Simulation summary

r²SCAN+U run on Fe7O4(PO4)4 (P-1) finished: mean Bader basin volume (Fe) = 8.0 Å³, mean Bader basin volume (P) = 2.7 Å³, mean Bader basin volume (O) = 14.3 Å³
DFT (r2SCAN) run on Sr2MgPt4As3 (P-4m2) finished: mean Bader basin volume (Sr) = 17.8 Å³, mean Bader basin volume (Mg) = 6.1 Å³, mean Bader basin volume (Pt) = 25.2 Å³, mean Bader basin volume (As) = 19.2 Å³